First-principles data

Compound	Space group	Method	net spin moment [μB per atom]
GaHf₄Se₄S₄	F4̄3m	PBE	0.00
Ti₆Pt₂B	P6̄2m	PBE	0.00
AuSn₂	Pa3̄	r²SCAN	0.00
PdCuZn	Cmmm	r²SCAN	0.00